First-principles data

r2SCAN+U predicts that FrFe2Cl7 in Aea2 has a unit cell volume of 1260 Å³, a number of atoms in the cell of 40 and a volume per atom of 31.50 Å³.

RPBE gives Bi12GeO20 in I23, No. 197 a unit cell volume (66 atoms) of 1162 Å³.

r2SCAN+SOC predicts that ZrHfC2 in R-3m has a unit cell volume (hexagonal axes) of 153.1 Å³ and a number of atoms in the cell of 12.

BLYP gives Mg2Cu4S3Se3 in P3m1, No. 156 a unit-cell volume of 272.1 Å³, a number of formula units Z of 1 and a volume per atom of 22.68 Å³.

r2SCAN meta-GGA predicts that Fe2Rh3Pt4 in C2/m has a unit cell volume of 256.3 Å³ and a number of atoms in the cell of 18.

r2SCAN+D3(BJ) gives Li2TiBr6 in P-31m, No. 162 a conventional cell volume of 225.1 Å³, a number of formula units Z of 1 and a volume per atom of 25.01 Å³.

r2SCAN meta-GGA predicts that Cd3WN4 in I-42m, No. 121 has a unit cell volume of 243.6 Å³ and a number of formula units Z of 2.

r2SCAN meta-GGA predicts that ZrPdCuIn in P4_2/mmc, No. 131 has a volume of the conventional unit cell (Z = 2) of 137.6 Å³.

r2SCAN meta-GGA gives Mn9Be5Si13 in I4mm, No. 107 a conventional cell volume (Z = 2) of 563.8 Å³.

DFT (PBEsol) gives Gd2Co2B3C in P1 a unit cell volume of 103.5 Å³, a number of atoms in the cell of 8 and a volume per atom of 12.94 Å³.

DFT (PBE) gives PbSi4C5 in R3m, No. 160 a unit cell volume (hexagonal axes) of 358.7 Å³ and a number of formula units Z of 3.

r2SCAN+D4 gives Bi2AsS2 in P-1 a cell volume V of 277.5 Å³, a number of atoms in the cell of 10 and a volume per atom of 27.75 Å³.

r2SCAN+rVV10 gives barium triselenide (BaSe3) in P2_12_12, No. 18 a unit cell volume (16 atoms) of 481.3 Å³.

r2SCAN meta-GGA predicts that BaGa2Al2 in I4/mmm, No. 139 has a cell volume V (Z = 2) of 224.4 Å³.

r2SCAN meta-GGA predicts that Na8UP in P4/nmm has a volume of the conventional unit cell of 704.6 Å³ and a number of atoms in the cell of 20.

RPBE+D3 gives In4Sb3As in P-43m a unit-cell volume of 274.4 Å³ and a number of atoms in the cell of 8.

DFT (PBEsol) predicts that Fe3CoNi12 in Amm2, No. 38 has a unit cell volume (32 atoms) of 337.8 Å³.

r2SCAN meta-GGA predicts that NiSnTe in P2_13, No. 198 has a conventional cell volume of 252.4 Å³ and a number of atoms in the cell of 12.

r2SCAN+SOC predicts that Cu2Al in P4/nmm has a unit-cell volume (Z = 2) of 79.66 Å³.

PBE+D3(BJ) gives Janus SnSSe in P3m1 a conventional cell volume of 72.09 Å³, a number of formula units Z of 1 and a volume per atom of 24.03 Å³.

r2SCAN meta-GGA predicts that SrNi4Ga2 in P4_2/mnm, No. 136 has a volume of the conventional unit cell of 206.9 Å³ and a number of formula units Z of 2.

RPBE gives WC-type niobium mononitride in P-6m2, No. 187 a cell volume V (Z = 1) of 22.25 Å³.

PET-OMAD-S+D3(BJ) (machine-learned potential) predicts that CsSnBiBr6 in P312, No. 149 (remark: doubtful: it relaxed to a cell whose proportions differ from the given one's by over 8%) has a volume of the conventional unit cell (Z = 1) of 346.2 Å³.

CHGNet 0.3.0 (machine-learned potential) predicts that manganese metal (Mn) in Im-3m, No. 229 has a unit cell volume (2 atoms) of 21.89 Å³.

PBEsol+SOC gives Ti3Rh in Pm-3n, No. 223 a volume of the unit cell (Z = 2) of 121.8 Å³.

r2SCAN meta-GGA gives PdNiSi2 in Pmc21 a volume of the conventional unit cell of 106.7 Å³ and a number of atoms in the cell of 8.

BEEF-vdW gives Rb2K2HgP2 in R-3m, No. 166 a conventional cell volume (hexagonal axes) of 836.7 Å³ and a number of formula units Z of 3.

r2SCAN meta-GGA predicts that AgMgSn2Se4 in P2/m has a volume of the unit cell of 188.9 Å³, a number of formula units Z of 1 and a volume per atom of 23.61 Å³.

DFT (PBEsol) gives Re3Pd5 in Pmm2 a unit cell volume of 115.0 Å³ and a number of formula units Z of 1.

HSEsol predicts that potassium hexachlorotellurate (K2TeCl6) in P2_1/c, No. 14 has a unit cell volume (Z = 2) of 535.0 Å³.

r2SCAN meta-GGA gives NbPd in Pmma, No. 51 a cell volume V of 64.61 Å³ and a number of formula units Z of 2.

r2SCAN meta-GGA gives KMgH3 in Pm-3m a cell volume (5 atoms) of 63.65 Å³.